| compound | symmetry | system | method | result |
|---|---|---|---|---|
| BaCu2SnS4 | P3121 | temperature: 900, bands: hse06, carriers: holes, doping: 19 | strained cells' stresses (r2SCAN) | longitudinal modulus used as AMSET input 96 GPa |
| Bi3InTe4 | I4/mmm | - | r2SCAN+rVV10 | g(E_F) 0.49 per eV per atom |
| Ag1 As2 Mn1 O7 | C2 | - | r2SCAN+U | modulus of rigidity 20.9 GPa; Young's modulus 58.5 GPa; Poisson's coefficient ν 0.40; density ρ 5.09 g/cm^3; B 95.2 GPa; Ranganathan–Ostoja-Starzewski anisotropy index 38 |
| NbP(001) on top of AlInP2(100) [zincblende (110)] | - | - | r2SCAN+rVV10 | minimum interfacial distance 2.52 Å |